First-principles data

optB88-vdW predicts that tetrataenite (NiFe) has a unit cell volume (2 atoms) of 22.36 Å³.